First-principles data

1. Ti3TaC2As2 in P3m1: DFT-r2SCAN barycentre of the filled part of the As 4s band referenced to the Fermi energy -11.34 eV, electron occupation of the 4p subshell per arsenic atom 3.7, barycentre of the filled part of the As 4p band referenced to the Fermi energy -3.44 eV
2. In3 S3 Se1 in I-43m, cubic: DFT-r2SCAN barycentre of the filled part of the S 3p band referenced to the Fermi energy -4.13 eV
3. As3 Ge1 Pa2 in P-4m2, tetragonal: DFT-r2SCAN barycentre of the filled part of the Ge 4p band referenced to the Fermi energy -2.75 eV, electron occupation of the 4s subshell per arsenic atom 1.4, barycentre of the filled part of the As 4s band referenced to the Fermi energy -10.79 eV, electron occupation of the 4p subshell per arsenic atom 3.3, barycentre of the filled part of the As 4p band referenced to the Fermi energy -2.87 eV
4. Bi2 Cs3 Pb1 in Ibam, orthorhombic: r²SCAN+rVV10 barycentre of the filled part of the Bi 6s band referenced to the Fermi energy -10.21 eV, electron occupation of the 6p subshell per bismuth atom 4.0, barycentre of the filled part of the Bi 6p band referenced to the Fermi energy -1.35 eV
5. V4SbS8 in F-43m: DFT-r2SCAN barycentre of the filled part of the S 3p band referenced to the Fermi energy -3.73 eV
6. Ga1 Nb2 Te4 in C2/m, monoclinic: r²SCAN+rVV10 barycentre of the filled part of the Te 5s band referenced to the Fermi energy -11.38 eV, electron occupation of the 5p subshell per tellurium atom 4.2, barycentre of the filled part of the Te 5p band referenced to the Fermi energy -3.02 eV
7. Al1 Ba2 Te4 in P2_1/m, monoclinic: r²SCAN+rVV10 barycentre of the filled part of the Te 5p band referenced to the Fermi energy -2.24 eV
8. P1 Se1 Y1 Zr1 in R3m, rhombohedral: DFT-r2SCAN barycentre of the filled part of the Se 4p band referenced to the Fermi energy -4.55 eV